Calculated properties

formula; symmetry; method; result
TaAu2Ga; No. 65; r2SCAN+SOC; "volume of the unit cell 135.7 Å³; number of formula units Z 2"
NbTiRuC; P-6m2; SCAN+rVV10; "volume of the unit cell 104.3 Å³; number of atoms in the cell 8"
InB3N4; Cm; r2SCAN; "volume of the unit cell 164.1 Å³; number of formula units Z 2"
Y5ThO9; C2/m; r2SCAN; "volume of the unit cell 853.2 Å³; number of formula units Z 4"
Ruddlesden-Popper Sr2TiO4; No. 139; SCAN+rVV10; "volume of the unit cell 189.4 Å³; number of atoms in the cell 14"
CoTi2Al; No. 160; PBE; "volume of the unit cell (hexagonal axes) 181.0 Å³; number of atoms in the cell 12"